trigonal GdYPI₂ in P3m1, trigonal / r²SCAN+rVV10 / volume: 30.9 A^3/atom
monoclinic LiAgIrF₆ in C2/c, monoclinic / r2SCAN / volume: 13.6 A^3/atom